According to r2SCAN meta-GGA, NiMn4N5 (I4/m) has a total magnetic moment per formula unit of 0.00 μB. At the vdW-DF-C09 level, VAu3 (Pm-3m) (remark: other calculations of this phase find no net moment) shows a total magnetic moment per formula unit of 3.40 μB. According to HLE17, CrAu7 (P4/mmm) (remark: another spin order may be lower) has a total magnetic moment per formula unit of 4.68 μB. At the r2SCAN meta-GGA level, L12 Mn3Ge (Pm-3m) shows a total magnetic moment per formula unit of 0.00 μB. At the rVV10 level, TiNb3S8 (R3m) (remark: another spin order may be lower) shows a total magnetic moment per formula unit of 1.35 μB. At the DFT (PBEsol) level, MoZn7 (Fm-3m) shows a total magnetic moment per formula unit of 0.00 μB. At the r2SCAN meta-GGA level, Cs3HSe2O8 (C2/m) shows a total magnetic moment per formula unit of 0.00 μB. According to r2SCAN+U, Li5Cr2O8 (P-1) has a total magnetic moment per formula unit of 1.00 μB. At the DFT (PBE) level, PtRhCo4Ni2Al8 (I4/mmm) (remark: another spin order may be lower) shows a total magnetic moment per formula unit of 2.34 μB. At the r2SCAN meta-GGA level, Sc3CBi (Pm-3m) shows a total magnetic moment per formula unit of 0.00 μB. At the r2SCAN meta-GGA level, LaRu2Ge2 (I4/mmm) shows a total magnetic moment per formula unit of 0.00 μB. According to r2SCAN+rVV10, BiSc6Se5 (C2/m) has a total magnetic moment per formula unit of 0.00 μB.